Simulation summary

formula & symmetry & theory & E_above_hull [meV/atom] & cohesive energy Ec [eV atom⁻¹] & density ρ [g/cm³] & DFT+SOC formation energy [eV atom⁻¹] \\
\hline
UHBr₆ & P1̄, #2 & r²SCAN+rVV10 & 8 & 3.26 & 4.87 & -1.123 \\